| formula | symmetry | theory | unit cell volume [Å³] | number of atoms in the cell |
|---|---|---|---|---|
| ordered Y₂S₂Te₀.₅Se₀.₅ | C2/m, no. 12 | DFT-LDA | 538.2 | 20 |